First-principles data

Compound	Symmetry	Functional	Result
Th2MnC4	Ibam, #72	r2SCAN	unit cell volume (28 atoms) 407.1 Å³
Tc9Ni	Amm2, #38	r2SCAN	cell volume V (Z = 2) 276.4 Å³
CaB2C2	I4/mcm, #140	r2SCAN	unit cell volume (Z = 4) 211.2 Å³
Sr2SiS4	P21/m	r2SCAN	volume of the conventional unit cell (14 atoms) 344.8 Å³
NbMnB3	Cmcm, #63	r2SCAN	unit cell volume 179.8 Å³; number of formula units Z 4; volume per atom 8.990 Å³
NpAm2O6	P-3m1, #164	r2SCAN+U	unit cell volume (9 atoms) 117.9 Å³; volume per atom 13.10 Å³
CsCl-type NiMn	-	LDA	volume of the unit cell 22.65 Å³; number of formula units Z 1
KGdPd4	F-43m, #216	r2SCAN	volume of the conventional unit cell (24 atoms) 459.6 Å³
lead(IV) fluoride	C2/c, #15	HSE06+D3	conventional cell volume 257.0 Å³; number of formula units Z 4
ZnWN2	P63mc, #186	MACE-MPA-0 (machine-learned potential)	cell volume V (8 atoms) 85.73 Å³; volume per atom 10.72 Å³
LiFe2F6	P3	r2SCAN+U	volume of the unit cell 307.5 Å³; number of formula units Z 3
Au2HgSiTe4	I-42m	HSE06	cell volume V 493.8 Å³; number of formula units Z 2
Sr2SSe	P4/mmm, #123	AM05	cell volume 114.2 Å³; number of formula units Z 1
Ca3Ag2	Immm	PBEsol	volume of the unit cell (Z = 2) 279.9 Å³
La3PtSi2	Pnma, #62	PBEsol	unit cell volume (24 atoms) 608.4 Å³
ordered W0.375Mo0.625	P4mm, #99	EAM (force field)	unit cell volume (8 atoms) 126.3 Å³; volume per atom 15.79 Å³
SrCoNiAs2	I-4m2, #119	SevenNet-l3i5 (machine-learned potential)	cell volume V (Z = 2) 182.4 Å³; volume per atom 18.24 Å³
hafnium germanate	P-4m2, #115	SevenNet-l3i5 (machine-learned potential)	cell volume (Z = 1) 65.04 Å³; volume per atom 10.84 Å³
YInS3	P21/m, #11	r2SCANh	cell volume (Z = 2) 277.5 Å³
LuAuSSe	C2/m, #12	PBEsol	cell volume 364.1 Å³; number of atoms in the cell 16
YPt2NiGa4	R-3m, #166	HSE06	volume of the unit cell (hexagonal axes, 24 atoms) 394.5 Å³
Mg6MnO8	Fm-3m, #225	r2SCAN+U	volume of the unit cell 585.6 Å³; number of atoms in the cell 60; volume per atom 9.760 Å³
ordered Sn0.5Ge0.5S	P4/mmm, #123	LDA	volume of the unit cell (4 atoms) 83.70 Å³
beta-CdP2	P43212	HSE06+D3	volume of the unit cell (Z = 8) 538.3 Å³